Calculated properties

[r²SCAN] Sc4CoAu (space group C2/c): unscreened intraband plasma energy = 2.06 eV, lowest bare plasma energy over all polarisations = 1.91 eV, ħω of the lowest plasmon = 12.71 eV, solar-weighted absorptance of an optically thick sample = 47 %, fraction of daylight transmitted by a 10-nm-thick film = 29 %, width of the photon-energy range with hyperbolic dispersion = 0.00 eV